First-principles data

With r²SCAN+rVV10, we obtain for monoclinic Zn₂Se₄O₉ (space group P2) a unit cell volume of 241.3 Å³ and a number of formula units Z of 1.

With DFT (r2SCAN), we obtain for Cr3PtN (space group P-4m2) a unit cell volume (5 atoms) of 61.90 Å³ and a volume per atom of 12.38 Å³.

With r²SCAN+D3, we obtain for inverse spinel magnesium ferrite (space group Imma) (remark: D3 may have made this false) a unit cell volume (28 atoms) of 288.1 Å³ and a volume per atom of 10.29 Å³.

Calculations on Cu2CdSnS2Se2 (space group C2) with r²SCAN-L yield a unit cell volume (Z = 2) of 370.3 Å³.

With DFT (r2SCAN), we obtain for monoclinic Sc₃Zr₁₅In₂ (space group Pm) a unit cell volume of 465.0 Å³ and a number of atoms in the cell of 20.

With DFT (PBEsol), we obtain for orthorhombic W₂Co₂Cu₃Ni (space group Fmmm) a unit cell volume (32 atoms) of 384.0 Å³ and a volume per atom of 12.00 Å³.

With SCAN, we obtain for monoclinic InGa₂Al₃N₆ (space group Cm) a unit cell volume (24 atoms) of 275.8 Å³.

Calculations on orthorhombic Cs₂AuI (space group Cmcm) with DFT (PBEsol) yield a unit cell volume of 749.4 Å³ and a number of atoms in the cell of 16.